InAlO₃ [P6₃/mmc] | r²SCAN | average static dielectric constant: 9.7 | mean energy ⟨ħω⟩ of the polar phonon modes: 82 meV | mean phonon energy: 51 meV
anosovite-type Ta₃N₅ | r²SCAN | average static dielectric constant: 40.8 | mean energy ⟨ħω⟩ of the polar phonon modes: 86 meV | mean phonon energy: 50 meV